Computed values

According to DFT (r2SCAN), full-Heusler Co$_2$GaZr (#225) (remark: other calculations of this phase find no net moment) has a magnetic moment of 1.03 μB per formula unit.

At the MS1 level, HfCoCu4 (F-43m) (remark: another spin order may be lower) shows a net magnetic moment of 1.49 μB per formula unit.

At the r2SCAN+rVV10 level, orthorhombic BiCsHgTe$_3$ (#63) shows a total spin moment of 0.00 μB/formula unit.

At the DFT-LDA level, trigonal CoMn$_2$Pt$_9$ (#164) (remark: not the ground state) shows a total magnetic moment per formula unit of 11.00 μB.

According to DFT (PBE), tetragonal C$_2$NiSc (#129) has a net magnetic moment of 0.00 μB per formula unit.

According to DFT (r2SCAN), orthorhombic MnO$_8$Tc$_3$ (#21) (remark: the magnetic order is undecided) has a total magnetic moment of 6.0 μB/formula unit.

According to r2SCAN+rVV10, monoclinic AsSb$_2$Te$_2$ (#12) has a total magnetic moment of 0.00 μB/formula unit.

At the r2SCAN+U level, monoclinic CrCuO$_2$ (#12) shows a total magnetic moment per formula unit of 0.00 μB.